monoclinic BiBa6P3 (P2_1/m, no. 11); r2SCAN and r2SCAN+rVV10; highest longitudinal-optic (LO) polar mode frequency 245 cm⁻¹
Ag2MgSnS4 (P-42m); r²SCAN; highest longitudinal-optic (LO) polar mode frequency 370 cm⁻¹
orthorhombic AlY3O6 (Cmc2_1, no. 36); r²SCAN; highest longitudinal-optic (LO) polar mode frequency 800 cm⁻¹
rhombohedral La2GeI2 (R-3m, no. 166); r2SCAN and r2SCAN+rVV10; highest longitudinal-optic (LO) polar mode frequency 194 cm⁻¹
cubic PtCs2H6 (Fm-3m, no. 225); r²SCAN; highest longitudinal-optic (LO) polar mode frequency 1770 cm⁻¹
orthorhombic Ho2SiO4Se (Pbcm, no. 57); r²SCAN; highest longitudinal-optic (LO) polar mode frequency 1004 cm⁻¹
La2YSbO7 (Imma); r²SCAN; highest longitudinal-optic (LO) polar mode frequency 700 cm⁻¹
Ce(CO3)F (P-62c); r2SCAN+U and HSE06; highest longitudinal-optic (LO) polar mode frequency 1572 cm⁻¹